{"compound": "Ni2Fe2Co2Pd", "space_group": "Pm", "system": "Pm order with 42% unlike pairs", "method": "HSE06", "remark": "doubtful: it includes the strain energy of another functional's geometry", "relative energy taking the Pm atomic ordering with 46% unlike-species pairs as zero [meV per atom]": -10.63}